{"formula": "Pd₃Ni₃Ti₂", "sg": "Pmmm", "xc": "r2SCAN", "plasma frequency [eV]": 2.28, "square root of the mean-square Fermi velocity [×10⁵ m/s]": 3.21, "ρ0λ product [×10⁻¹⁶ Ω m²]": 36.5, "smallest principal plasma frequency [eV]": 2.17, "largest intraband plasma frequency [eV]": 2.42, "ρ × λ (best axis) [×10⁻¹⁶ Ω m²]": 35.7}
{"formula": "LaMg2AuIn", "sg": "I4mm", "xc": "r2SCAN", "plasma frequency [eV]": 4.60, "square root of the mean-square Fermi velocity [×10⁵ m/s]": 5.00, "ρ0λ product [×10⁻¹⁶ Ω m²]": 12.8, "smallest principal plasma frequency [eV]": 3.99, "largest intraband plasma frequency [eV]": 4.87, "ρ × λ (best axis) [×10⁻¹⁶ Ω m²]": 11.3}
{"formula": "AlPtRuSc", "sg": "F-43m", "xc": "r2SCAN", "plasma frequency [eV]": 2.20, "square root of the mean-square Fermi velocity [×10⁵ m/s]": 5.95, "ρ0λ product [×10⁻¹⁶ Ω m²]": 62.9}
{"formula": "Co₅Mn", "sg": "Cmmm", "xc": "r2SCAN", "plasma frequency [eV]": 6.03, "square root of the mean-square Fermi velocity [×10⁵ m/s]": 4.84, "ρ0λ product [×10⁻¹⁶ Ω m²]": 8.29, "smallest principal plasma frequency [eV]": 5.52, "largest intraband plasma frequency [eV]": 6.34, "ρ × λ (best axis) [×10⁻¹⁶ Ω m²]": 7.05}
{"formula": "Ba2Pd5Ag5", "sg": "Pmmm", "xc": "r2SCAN", "plasma frequency [eV]": 3.88, "square root of the mean-square Fermi velocity [×10⁵ m/s]": 7.44, "ρ0λ product [×10⁻¹⁶ Ω m²]": 25.1, "smallest principal plasma frequency [eV]": 3.33, "largest intraband plasma frequency [eV]": 4.78, "ρ × λ (best axis) [×10⁻¹⁶ Ω m²]": 18.2}
{"formula": "Mg14GaAl", "sg": "Amm2", "xc": "r2SCAN", "plasma frequency [eV]": 5.94, "square root of the mean-square Fermi velocity [×10⁵ m/s]": 8.96, "ρ0λ product [×10⁻¹⁶ Ω m²]": 13.1, "smallest principal plasma frequency [eV]": 5.87, "largest intraband plasma frequency [eV]": 6.05, "ρ × λ (best axis) [×10⁻¹⁶ Ω m²]": 13.1}
{"formula": "GaRhNb", "sg": "P-62m", "xc": "r2SCAN", "plasma frequency [eV]": 3.41, "square root of the mean-square Fermi velocity [×10⁵ m/s]": 3.55, "ρ0λ product [×10⁻¹⁶ Ω m²]": 17.3, "smallest principal plasma frequency [eV]": 2.57, "largest intraband plasma frequency [eV]": 4.65, "ρ × λ (best axis) [×10⁻¹⁶ Ω m²]": 9.18}
{"formula": "Rb", "sg": "I41/amd", "xc": "r2SCAN", "plasma frequency [eV]": 3.71, "square root of the mean-square Fermi velocity [×10⁵ m/s]": 7.66, "ρ0λ product [×10⁻¹⁶ Ω m²]": 28.0, "smallest principal plasma frequency [eV]": 3.62, "largest intraband plasma frequency [eV]": 3.88, "ρ × λ (best axis) [×10⁻¹⁶ Ω m²]": 26.4, "measured": "Rb (Im-3m): plasma energy 3.65 eV (from optical plasma edge, core polarisation neglected)"}
{"formula": "Nb₂AmCs₂O₇", "sg": "Cmcm", "xc": "r2SCAN", "plasma frequency [eV]": 0.85, "square root of the mean-square Fermi velocity [×10⁵ m/s]": 1.38, "ρ0λ product [×10⁻¹⁶ Ω m²]": 113, "smallest principal plasma frequency [eV]": 0.03, "largest intraband plasma frequency [eV]": 1.05, "ρ × λ (best axis) [×10⁻¹⁶ Ω m²]": 67.7}
{"formula": "ZnPt₃Pd₆", "sg": "P2₁/m", "xc": "r2SCAN", "plasma frequency [eV]": 3.56, "square root of the mean-square Fermi velocity [×10⁵ m/s]": 2.28, "ρ0λ product [×10⁻¹⁶ Ω m²]": 10.7, "smallest principal plasma frequency [eV]": 3.37, "largest intraband plasma frequency [eV]": 3.80, "ρ × λ (best axis) [×10⁻¹⁶ Ω m²]": 9.61}
{"formula": "NiNbZr", "sg": "P2₁/m", "xc": "r2SCAN", "plasma frequency [eV]": 4.30, "square root of the mean-square Fermi velocity [×10⁵ m/s]": 4.59, "ρ0λ product [×10⁻¹⁶ Ω m²]": 13.8, "smallest principal plasma frequency [eV]": 2.69, "largest intraband plasma frequency [eV]": 4.94, "ρ × λ (best axis) [×10⁻¹⁶ Ω m²]": 11.0}
{"formula": "SnGaPd₂Sr", "sg": "P4/nmm", "xc": "r2SCAN", "plasma frequency [eV]": 4.80, "square root of the mean-square Fermi velocity [×10⁵ m/s]": 5.78, "ρ0λ product [×10⁻¹⁶ Ω m²]": 13.0, "smallest principal plasma frequency [eV]": 3.99, "largest intraband plasma frequency [eV]": 5.16, "ρ × λ (best axis) [×10⁻¹⁶ Ω m²]": 11.0}
{"formula": "Fe₄MoHf₅", "sg": "P4/mmm", "xc": "r2SCAN", "plasma frequency [eV]": 3.82, "square root of the mean-square Fermi velocity [×10⁵ m/s]": 3.86, "ρ0λ product [×10⁻¹⁶ Ω m²]": 14.2, "smallest principal plasma frequency [eV]": 1.97, "largest intraband plasma frequency [eV]": 4.46, "ρ × λ (best axis) [×10⁻¹⁶ Ω m²]": 10.4}
{"formula": "PtIr₂Mo", "sg": "Ama2", "xc": "r2SCAN", "plasma frequency [eV]": 3.74, "square root of the mean-square Fermi velocity [×10⁵ m/s]": 3.39, "ρ0λ product [×10⁻¹⁶ Ω m²]": 13.0, "smallest principal plasma frequency [eV]": 2.96, "largest intraband plasma frequency [eV]": 4.18, "ρ × λ (best axis) [×10⁻¹⁶ Ω m²]": 10.9}
{"formula": "GaIrRuSc", "sg": "F-43m", "xc": "r2SCAN", "plasma frequency [eV]": 4.87, "square root of the mean-square Fermi velocity [×10⁵ m/s]": 4.47, "ρ0λ product [×10⁻¹⁶ Ω m²]": 9.94}
{"formula": "Ga₆V₂Zr₃", "sg": "Pmmn", "xc": "r2SCAN", "plasma frequency [eV]": 2.43, "square root of the mean-square Fermi velocity [×10⁵ m/s]": 3.16, "ρ0λ product [×10⁻¹⁶ Ω m²]": 28.0, "smallest principal plasma frequency [eV]": 1.58, "largest intraband plasma frequency [eV]": 3.21, "ρ × λ (best axis) [×10⁻¹⁶ Ω m²]": 17.0}